r2SCAN meta-GGA predicts that orthorhombic Ta₂Pd₃Se₈ in No. 55 (temperature: 600, carriers: electrons, doping: 19) has a second-best-axis μ_n at 600 K computed with AMSET of 74 cm2/V·s, a POP share of the total electron scattering rate at 600 K (pure crystal) of 95 %, a Fröhlich scattering rate for electrons in the pristine material at 600 K of 38.0 per ps, an electron mobility at n = 10¹⁹ cm⁻³ and 600 K (AMSET) of 52 cm2/V·s, an electrical conductivity σ calculated with AMSET for 10¹⁹ cm⁻³ electron doping at 600 K of 83 S/cm and an AMSET power factor at 600 K and optimal electron doping along the most favourable axis of 57.8 μW/(cm K²).